| Formula | Space group | Theory | Remark | Result |
|---|---|---|---|---|
| intermetallic YAu₄Al₂ | Pnma, no. 62 | DFT (r2SCAN) | - | E above hull 41 meV per atom; cohesive energy 4.19 eV atom⁻¹; DOS at the Fermi level 0.39 per eV per atom; bare linear specific-heat coefficient γb 6.51 mJ/(mol K²); mass density 11.76 g cm⁻³; formation energy with SOC -0.646 eV atom⁻¹ |
| amorphous carbon-hydrogen (95 at.% C and 5 at.% H, density 2.440 g/cm³) | - | r2SCAN+rVV10 | a learned potential made the glass | S_vib at T = 300 K 0.630 k_B per atom; zero-point energy 174 meV per atom |